When Co1 Mn1 Ni3 Pt3 (Pmm2, orthorhombic) (1 + 1 superlattice) is calculated with DFT (PBEsol), the mass density is 14.47 g cm⁻³, the mean nearest-neighbour (NN) spacing is 2.554 Å, the lattice constant a is 3.632 Å, the lattice constant b is 3.714 Å, the c is 7.446 Å and the average distance d_avg from Mn to the 12 nearest atoms is 2.625 Å. We ran r2SCAN+rVV10 on F6 K1 V1 (R-3, rhombohedral) and found that its mass density is 3.19 g cm⁻³, its energy relative to competing phases is -115 meV per atom and its cohesive energy is 4.52 eV atom⁻¹. We ran r2SCAN+rVV10 on Cl6 Cs2 Na1 Sc1 (R-3m, rhombohedral) and found that its mass density is 3.16 g cm⁻³, its energy relative to competing phases is 13 meV per atom and its cohesive energy is 3.94 eV atom⁻¹. We ran r2SCAN meta-GGA on Cu1 Li2 Mn3 P3 (P-4m2, tetragonal) and found that its mass density is 3.98 g cm⁻³, its energy relative to competing phases is 13 meV per atom and its cohesive energy is 3.62 eV atom⁻¹. We ran r2SCAN meta-GGA on ThCoB4 (I4/mmm) and found that its mass density is 8.57 g cm⁻³, its energy relative to competing phases is 178 meV per atom, its cohesive energy is 6.35 eV atom⁻¹ and its electronic DOS g(EF) is 0.28 per eV per atom. We ran r2SCAN meta-GGA on Fe2AsSe3 (C2/m) and found that its mass density is 7.27 g cm⁻³ and its cohesive energy is 3.53 eV atom⁻¹. When SnGeI4 (P2/c) is calculated with rev-vdW-DF2, the mass density is 4.98 g cm⁻³ and the energy relative to competing phases is 38 meV per atom. When Fe2 Se4 Zn1 (I-42m, tetragonal) is calculated with r2SCAN meta-GGA, the mass density is 4.97 g cm⁻³ and the cohesive energy is 3.46 eV atom⁻¹. When Ba1 Cd1 S2 (R-3m, rhombohedral) is calculated with r2SCAN meta-GGA, the mass density is 5.02 g cm⁻³, the energy relative to competing phases is 140 meV per atom and the cohesive energy is 3.75 eV atom⁻¹. We ran r2SCAN+U on MnH2CPO6 (C2/m, monoclinic) and found that its mass density is 2.81 g cm⁻³ and its energy relative to competing phases is 25 meV per atom. Experiment gives PbZrO3 (Pm-3m) a density of 7.9826 g/cm³ (cubic perovskite, 520 K, X-ray density from lattice constant). We ran r2SCAN meta-GGA on cubic perovskite PbZrO3 and found that its mass density is 7.99 g cm⁻³, its energy relative to competing phases is 92 meV per atom and its cohesive energy is 6.06 eV atom⁻¹. When Ag3 O1 Ti3 (P4/mmm, tetragonal) is calculated with r2SCAN meta-GGA, the mass density is 7.60 g cm⁻³, the cohesive energy is 4.46 eV atom⁻¹ and the electronic DOS g(EF) is 0.371 per eV per atom. When TlAlCl4 (I41/a) is calculated with r2SCAN+rVV10, the mass density is 3.65 g cm⁻³ and the cohesive energy is 3.58 eV atom⁻¹. We ran r2SCAN+rVV10 on Cs2KZnH5 (I4/mcm) and found that its mass density is 3.28 g cm⁻³, its energy relative to competing phases is 41 meV per atom and its cohesive energy is 2.07 eV atom⁻¹. We ran r2SCAN+U on La4 Ni3 O11 Sr2 (Immm, orthorhombic) and found that its mass density is 6.56 g cm⁻³ and its energy relative to competing phases is 35 meV per atom. We ran r2SCAN+rVV10 on Rb2UHfSe6 (Fm-3m) (no spin) and found that its mass density is 5.94 g cm⁻³ and its cohesive energy is 4.41 eV atom⁻¹. We ran DFT (PBEsol) on Ga1 Ni6 Tc1 (P4/mmm, tetragonal) and found that its mass density is 9.71 g cm⁻³ and its electronic DOS g(EF) is 1.10 per eV per atom. We ran DFT (PBEsol) on C1 Hf1 Si1 V1 (P4/mmm, tetragonal) and found that its mass density is 8.107 g cm⁻³, its mean nearest-neighbour (NN) spacing is 2.300 Å, its lattice constant a is 3.464 Å, its c is 4.600 Å and its average V-site bond length (6 nearest neighbors) is 2.400 Å. We ran r2SCAN+U on Cs4CoTiO6 (Amm2) and found that its mass density is 4.42 g cm⁻³ and its energy relative to competing phases is 32 meV per atom. When Cd1 Rb4 Sb2 (R-3m, rhombohedral) is calculated with r2SCAN+rVV10, the mass density is 3.40 g cm⁻³, the energy relative to competing phases is -12 meV per atom and the cohesive energy is 1.99 eV atom⁻¹. We ran r2SCAN meta-GGA on Ba2 Cu3 O8 Y1 (P4/mmm, tetragonal) and found that its mass density is 6.58 g cm⁻³, its energy relative to competing phases is 88 meV per atom, its cohesive energy is 4.94 eV atom⁻¹ and its electronic DOS g(EF) is 0.35 per eV per atom. As measured, O5 S1 Ti1 (phase not stated) has a density of 2.96 g/cm³. When O5 S1 Ti1 (P4/n, tetragonal) is calculated with r2SCAN+rVV10, the mass density is 3.44 g cm⁻³, the energy relative to competing phases is 31 meV per atom and the cohesive energy is 5.41 eV atom⁻¹. We ran r2SCAN+rVV10 on Cl3 Pd1 (R-3c, rhombohedral) and found that its mass density is 4.23 g cm⁻³, its energy relative to competing phases is 57 meV per atom and its cohesive energy is 2.68 eV atom⁻¹. When Co1 Cr1 P1 (Pnma, orthorhombic) is calculated with r2SCAN meta-GGA, the mass density is 6.84 g cm⁻³, the energy relative to competing phases is -125 meV per atom and the cohesive energy is 4.42 eV atom⁻¹.